## CaGa4S7 [Pmn2_1]
DFT (r2SCAN) results
⟨V_Bader⟩(Ca): 16.3 Å^3
⟨V_Bader⟩(Ga): 12.4 Å^3
⟨V_Bader⟩(S): 30.7 Å^3

## Sr6YCr(BO3)6 [R-3]
r2SCAN+U results
⟨V_Bader⟩(Sr): 16.3 Å^3
⟨V_Bader⟩(Y): 12.3 Å^3
⟨V_Bader⟩(Cr): 7.8 Å^3
⟨V_Bader⟩(B): 1.5 Å^3
⟨V_Bader⟩(O): 14.8 Å^3

## Cu5F8 [C2/m]
r2SCAN+U results
⟨V_Bader⟩(Cu): 10.7 Å^3
⟨V_Bader⟩(F): 12.7 Å^3

## Tl2CeP2S7 [P21/c]
r2SCAN+rVV10 results
⟨V_Bader⟩(Tl): 31.3 Å^3
⟨V_Bader⟩(Ce): 20.1 Å^3
⟨V_Bader⟩(P): 9.9 Å^3
⟨V_Bader⟩(S): 28.4 Å^3

## La4AlSnO [Cmcm]
DFT (r2SCAN) results
⟨V_Bader⟩(La): 26.5 Å^3
⟨V_Bader⟩(Al): 40.7 Å^3
⟨V_Bader⟩(Sn): 46.3 Å^3
⟨V_Bader⟩(O): 13.5 Å^3

## Mg8PtSi2 [C2/m]
DFT (r2SCAN) results
⟨V_Bader⟩(Mg): 7.6 Å^3
⟨V_Bader⟩(Pt): 57.5 Å^3
⟨V_Bader⟩(Si): 46.9 Å^3

## Ti4ZnGa3 [Fmmm]
DFT (r2SCAN) results
⟨V_Bader⟩(Ti): 12.0 Å^3
⟨V_Bader⟩(Zn): 17.3 Å^3
⟨V_Bader⟩(Ga): 19.2 Å^3

## IrIn4S2 [C2/m]
r2SCAN+rVV10 results
⟨V_Bader⟩(Ir): 25.9 Å^3
⟨V_Bader⟩(In): 21.7 Å^3
⟨V_Bader⟩(S): 26.6 Å^3

## NiRhZnGa [Pmmm]
DFT (r2SCAN) results
⟨V_Bader⟩(Ni): 12.2 Å^3
⟨V_Bader⟩(Rh): 16.2 Å^3
⟨V_Bader⟩(Zn): 10.7 Å^3
⟨V_Bader⟩(Ga): 11.5 Å^3

## Cs2EuF6 [P-3m1]
DFT (r2SCAN) results
⟨V_Bader⟩(Cs): 34.0 Å^3
⟨V_Bader⟩(Eu): 13.8 Å^3
⟨V_Bader⟩(F): 16.8 Å^3

## FeCrO3 [R-3]
r2SCAN+U results
⟨V_Bader⟩(Fe): 7.8 Å^3
⟨V_Bader⟩(Cr): 7.6 Å^3
⟨V_Bader⟩(O): 11.4 Å^3

## L11 NiCu [R-3m]
DFT (r2SCAN) results
⟨V_Bader⟩(Ni): 11.1 Å^3
⟨V_Bader⟩(Cu): 10.7 Å^3